First-principles data

LiPN2 (space group I-42d, #122) | DFT-PBEsol | directional harmonic mean hole mass ⟨1/mh*⟩⁻¹ 1.210 m_0 | Voigt–Reuss–Hill shear modulus 98.81 GPa | isotropic Young's modulus in the Voigt–Reuss–Hill (VRH) scheme 239.9 GPa | elastic constant C11 266.5 GPa | elastic constant C12 25.99 GPa
Ti5Ge2Sb2 (space group Cmce, #64) | DFT-r2SCAN | DOS at the Fermi level 0.56 per eV per atom
UK2Sb2S6 (space group C2/m, #12) | r2SCAN+rVV10 | energy offset ΔE to the next same-spin valence band 0.00 eV
ZrNiP2 (space group P4/nmm), (001) surface, ending in half a plane of P over Zr | DFT-r2SCAN | tensile surface stress τ averaged over in-plane directions 1.6 N/m
Si2Se3 (space group P-31m), on the lattice of Si2Te3 | DFT-HSE06 | DOS near EF (about ±0.2 eV) 0.422 states/eV per atom
AgPd4 (space group Immm, #71) | DFT-r2SCAN | main component Vzz of the EFG tensor at Ag 1.28 ×10²¹ V/m² | Ag-site field-gradient asymmetry parameter 0.15
β-Lu2Si2O7, F_O, Wyckoff 2c, x = 0, y = 0, z = 0.5, in the chemical potential limit that most favors the defect | r2SCAN with HSE06 band edges | formation energy with the Fermi level at midgap 0.34 eV
HfMg14Sb (space group Amm2, #38) | DFT-r2SCAN | absolute value of eQV_zz/h at the antimony nucleus 178 MHz | Sb NQR frequency ν_NQR (highest line) 49.8 MHz
NbZr3C4 (space group R-3m, #166), (01-18)-oriented surface | DFT-r2SCAN (remark: on (01−18), O next to Zr, H to C and Zr) | r2SCAN activation energy for dissociation of adsorbed H2O 0.30 eV | energy of the H2O dissociation transition state with the r2SCAN functional -0.402 eV
Sn9Cd7Ba6K2Ge30 (space group R3, #146) | DFT-HSE06 | theoretical band gap 0.64 eV
ZnInAlS4 (space group I-4), at 600 K | DFT-r2SCAN | a-axis lattice thermal conductivity 4.4 W m-1 K-1 | lattice thermal conductivity along the b axis 4.4 W m-1 K-1 | κph ∥ c 5.0 W m-1 K-1
ScInSnF6 (space group P3m1), holes | HSE06+SOC (remark: The holes are so heavy that they may hop rather than move in bands, which the calculation assumes) | Seebeck coefficient α for a doping density of 1e+18/cm³ at room temperature 731 uV/K | Seebeck coefficient α for a doping density of 1e+19/cm³ at room temperature 533 uV/K | Seebeck coefficient α for a doping density of 1e+20/cm³ at room temperature 336 uV/K | Seebeck coefficient α for a doping density of 1e+21/cm³ at room temperature 145 uV/K
OsMgSrO6 (space group P312, #149) | r2SCAN shifted to the HSE06 gap | theoretical excess of the optical onset over the energy gap 0.30 eV | photon energy hν at the 10 per micron onset of direct absorption 2.91 eV | α_direct at λ = 589 nm 0.00 per μm | η_max of an ideal 0.5 μm thick solar cell (direct transitions only) 8.5 %
Ir4RuCr (space group C2/m, #12), 193Ir Mössbauer parameters | DFT-r2SCAN | average isomer shift relative to Ir metal 0.61 mm/s
IrLaGe2 (space group Immm, #71) | DFT-r2SCAN | CIE L* 71 | CIELAB a* -1 | b* value -2 | chroma C* 2
MgGa2SiP4 (space group I-42m), (110) surface | DFT-r2SCAN | surface energy per unit area 0.90 J/m2
Nb2TaSi6 (space group C222, #21) | DFT-r2SCAN | closest Si–Si contact distance 2.55 Å | Nb–Si nearest-neighbor distance 2.60 Å | Ta–Si nearest-neighbor distance 2.61 Å
FeTiB2O6 (space group R-3, #148) | r2SCAN+U | formation energy from the elements -2.64 eV atom⁻¹
P-3m1 MgBe2N2(10-11) on P63/mmc WSe2(0001), fit 2 | r2SCAN+rVV10 with HSE06 band edges | VBO (MgBe2N2 − WSe2) 0.362 eV | CBO (MgBe2N2 − WSe2) 4.37 eV
SnCa2O4 (space group Imma, #74), N_O, 8h site at (0, 0.04, 0.25) | r2SCAN with HSE06 band edges | trap level Et − Ev (0/1-) 2.31 eV | trap depth Ec − Et (0/1-) 1.43 eV
Sr2In (space group P-62m) | DFT-r2SCAN | slope of ln(magnetic moment) vs. ln(volume) 0.30 | bulk modulus (K) 22.6 GPa
C5H7ClN2NiO4 (space group Pna21, #33) | r2SCAN+rVV10 | magnetic moment 0.05 μB/atom
SrPtGe3 (space group I4mm), +2.4% uniaxial strain along [001] | DFT-HSE06 | lowest optical-branch frequency at the BZ center (negative for an imaginary mode) 93.19 cm-1
Rb3ScCl6 (space group Fm-3m), holes | HSE06+SOC | Seebeck coefficient α for a doping density of 1e+18/cm³ at 600 K 801 uV/K | Seebeck coefficient α for a doping density of 1e+19/cm³ at 600 K 603 uV/K | Seebeck coefficient α for a doping density of 1e+20/cm³ at 600 K 404 uV/K | Seebeck coefficient α for a doping density of 1e+21/cm³ at 600 K 205 uV/K